DFT results

Within r²SCAN+rVV10, cubic Pd₁₆S₇(110)/cubic CoSi₂(110) is found to have an ideal work of separation (W_sep) of 3.09 J m⁻² and a shortest interatomic distance across the interface of 2.27 Å.
Sr3Pt4Ga2 in C2/m was studied in r2SCAN meta-GGA, where its bare plasma frequency ω_pl equals 3.30 eV, its square root of the mean-square Fermi velocity equals 5.17 ×10⁵ m/s, its λ × ρ_0 equals 25.0 ×10⁻¹⁶ Ω m², its lowest plasma frequency ω_p equals 2.36 eV, its largest intraband plasma frequency equals 4.00 eV and its resistivity–mean free path product along the best axis equals 18.0 ×10⁻¹⁶ Ω m².
Substitutional nitrogen on the oxygen site in orthorhombic W₂O₃(PO₄)₂ in Pnma (site 4c at 0.49 0.25 0.11) was studied in r²SCAN with HSE06 band edges (remark: further charges may be stable), where its ZPL position for hole capture by a center of charge -1 equals 2.08 eV.
triclinic zirconium niobium nitride (Zr₄Nb₃N₈) in P-1 (no spin) was studied in r2SCAN meta-GGA, where its formation energy from the elements equals -1.58 eV/atom.
Within r²SCAN + spin-orbit coupling, triclinic C₁₄H₁₃IN₂PdS in P-1 is found to have a spin-splitting energy ΔE (VB) of 0.00 meV, a valence-band spin-splitting coefficient α of 0.00 eV Å, a magnitude of the conduction-band spin splitting of 0.00 meV and a spin-splitting strength α in the conduction band of 0.00 eV Å.
rhombohedral silver rhodium sulfide (AgRhS₂) in R-3m was studied in r2SCAN meta-GGA, where its V/N equals 19.3 Å3/atom.
tetragonal plumbic oxide (PbO₂) in I4/m was studied in SevenNet-0+D3(BJ) (machine-learned potential), where its lowest zone-center optical phonon frequency (negative if imaginary) equals 43.40 cm^-1.
Within r2SCAN meta-GGA, trigonal Ta₁₄TlGa₃SnC₁₀ in P3m1 is found to have a formation energy from the elements of -0.58 eV/atom.
Antisite tantalum on the strontium sublattice in monoclinic strontium tantalum fluoride (SrTaF₇) in P2₁/m was studied in r²SCAN with HSE06 band edges (remark: further charges may be stable), where its transition level ε(+3/+2) measured from the VBM equals 5.24 eV, its transition level ε(+3/+2) measured down from the CBM equals 2.61 eV and its transition level ε(+2/+1) measured from the VBM equals 6.21 eV.
hexagonal magnesium rhodium silicide (Mg₂RhSi) in P6₃/mmc was studied in r2SCAN meta-GGA, where its density of electronic states at ε_F equals 0.19 per eV per atom.
As measured, CdSe (hexagonal, P63mc) has a thermal conductivity of 6.9 W/(m K) (single crystal, along c). As measured, CdSe (hexagonal, point group 6mm, P63mc) has a thermal conductivity of 6.2 W/(m K) (single crystal, in the basal plane, 293 K). Within HSE06 hybrid DFT, hexagonal cadmium(II) selenide (CdSe) in P6₃mc is found to have a lattice thermal conductivity along the a axis at 300 K from the Boltzmann transport equation with HSE06 of 7.56 W m⁻¹ K⁻¹, a BTE-calculated LTC along the b axis at 300 K using HSE06 of 7.56 W m⁻¹ K⁻¹, a HSE06 lattice thermal conductivity κ_lat in the c direction at 300 K from the phonon Boltzmann equation of 6.63 W m⁻¹ K⁻¹, a Λ_50 at 300 K (phonon BTE, HSE06) of 219.9 nm, a directionally averaged lattice thermal conductivity κ_L of the isotopically pure crystal at 300 K from the HSE06 phonon BTE of 7.38 W m⁻¹ K⁻¹ and a four-phonon scattering fraction for heat-carrying phonons at 300 K (BTE, HSE06) of 30.5 %.
Within r²SCAN-L, trigonal intermetallic Ag₇Ga₂ in P-3m1 (+2% uniaxial strain along [0001], other dimensions held) is found to have an electronic density of states near the Fermi level (within about 0.2 eV) of 0.283 states/eV per atom and a σ (uniaxial, tension positive) of 2.427 GPa.